Calculated properties

| formula | space group | method | result |
|---|---|---|---|
| SnRhNaBr$_6$ | R3, rhombohedral | vdW-DF-cx | unit cell volume (hexagonal axes, Z = 3) 752.8 Å³ |
| TiO$_2$ | P4$_2$/nmc, tetragonal | PBEsol | unit cell volume 58.01 Å³; number of formula units Z 2 |
| Pb$_3$La | Pm-3m, cubic | r2SCAN | unit cell volume 120.8 Å³; number of atoms in the cell 4 |
| Zn$_2$AuAgMg | Cmcm, orthorhombic | r2SCAN | unit cell volume 348.8 Å³; number of formula units Z 4 |
| SnCu$_2$Ag | F-43m, cubic | PET-OMat-S (machine-learned potential) | unit cell volume 262.0 Å³; number of atoms in the cell 16 |
| Cu$_2$CaSr$_2$O$_4$Cl$_2$ | I4/mmm, tetragonal | r2SCAN | unit cell volume (22 atoms) 339.0 Å³ |
| BiSnCaBa | Pmmm, orthorhombic | PET-OMat-S (machine-learned potential) | unit cell volume (4 atoms) 137.9 Å³; volume per atom 34.48 Å³ |
| Lu$_2$LiSbO$_6$ | R3, rhombohedral | HSE06 | unit cell volume (hexagonal axes) 376.5 Å³; number of atoms in the cell 30 |
| Ni$_5$V | C2/m, monoclinic | r2SCAN | unit cell volume (Z = 2) 128.3 Å³; volume per atom 10.69 Å³ |
| AlBaSiH | P3m1, trigonal | r2SCAN | unit cell volume 84.88 Å³; number of atoms in the cell 4; volume per atom 21.22 Å³ |
| Zr$_4$C$_3$P | R-3m, rhombohedral | TM | unit cell volume (hexagonal axes) 340.0 Å³; number of formula units Z 3 |
| Fe$_2$Rb$_2$CsF$_7$ | I4/mmm, tetragonal | PBE+U | unit cell volume 420.0 Å³; number of atoms in the cell 24 |
| ZrNb2WMoO13 | Pm | r2SCAN | unit cell volume (Z = 1) 254.9 Å³; volume per atom 14.16 Å³ |
| ordered Cs$_{0.5}$K$_{0.5}$VCl$_4$ | R-3, rhombohedral | r2SCAN+U+rVV10 | unit cell volume (hexagonal axes, 36 atoms) 1099 Å³ |
| Mg3Au2Ag2 | R-3m | PBEsol | unit cell volume (hexagonal axes) 364.9 Å³; number of formula units Z 3; volume per atom 17.38 Å³ |
| MgTe | Fm-3m | MS1 | unit cell volume 210.6 Å³; number of atoms in the cell 8 |